Compound & Symmetry & Case & Theory & Calculated band gap [eV] \\
\hline
CaAgAs & #129 & - & HSE & 0.35 \\
C10H9ClO2 & P-1 & - & r²SCAN+rVV10 & 2.79 \\
YSc$_{3}$Al$_{4}$Pb$_{4}$ & #8 & on the lattice of YSc3Al4Ge4 & r²SCAN & 0.00 \\
Rb2CeBr8 & C2/m & - & HSE & 2.18 \\
Rh$_{4}$BiP$_{3}$S$_{4}$ & #146 & P1 order with 50% unlike pairs & HSE & 1.67 \\
ordered GaSe$_{0.5}$S$_{0.5}$ & #164 & - & HSE & 2.14 \\
Ni$_{2}$O(SO$_{4}$) & #141 & - & r²SCAN+U & 2.95 \\
CuAgAl$_{2}$O$_{4}$ & #164 & 2 + 2 superlattice & HSE & 2.24 \\
LaAlO & P4/nmm & +2% biaxial strain in the (001) plane, other dimensions held & HSE & 0.00 \\
Pd$_{6}$PtAg & #123 & - & r²SCAN & 0.00 \\
SrAu$_{2}$Al$_{5}$ & #71 & - & r²SCAN & 0.00 \\
C$_{13}$H$_{9}$BrN$_{4}$ & #9 & - & HSE & 3.75 \\
C$_{16}$H$_{12}$N$_{2}$O$_{2}$ & #14 & - & r²SCAN+rVV10 & 2.05 \\
CrAt$_{3}$ & #148 & - & HSE & 1.24 \\
PtN2 & Pa-3 & - & QSGW & 2.34 \\
SrCaAuAg & #38 & - & HSE12 & 0.00 \\
IrPO$_{4}$ & #74 & - & HSE & 3.34 \\
Ta2WAu & Ama2 & - & r²SCAN & 0.00 \\
Rh$_{2}$PdPt$_{9}$ & #123 & - & HSE & 0.00 \\
La$_{4}$Sb$_{2}$PS & #10 & - & r²SCAN+rVV10 & 0.00 \\
ordered Sn$_{0.5}$Si$_{0.5}$O$_{2}$ & #82 & - & DD-r²SCANH with spin-orbit coupling & 7.74 \\
C$_{13}$H$_{15}$AlN$_{2}$ & #2 & - & r²SCAN+rVV10 & 2.08 \\
Sr3Co3N5 & P-1 & - & r²SCAN & 0.00 \\
Rb$_{2}$SnIBr$_{5}$ & #107 & - & HSE & 1.73 \\
Ti$_{2}$Co$_{3}$NiAl$_{6}$ & #107 & at 1.5 GPa & HSE & 0.00 \\
3R-CuAlO$_{2}$ & - & +1% uniaxial strain along [0001] & HSE & 3.38 \\
LaCmZr$_{2}$O$_{7}$ & #74 & - & r²SCAN & 3.39 \\
BaGa$_{2}$HfCl$_{8}$ & #10 & - & r²SCAN+rVV10 & 2.79 \\
Ba$_{2}$Cu$_{3}$O$_{6}$ & #69 & - & HSE & 0.26 \\
CsNaHgSe$_{2}$ & #67 & - & HSE & 2.86 \\
Bi$_{6}$MgO$_{4}$(PO$_{4}$)$_{4}$ & #2 & - & r²SCAN & 3.95 \\
Ca$_{2}$CrO$_{3}$(PO$_{4}$) & #8 & - & HSE & 2.34 \\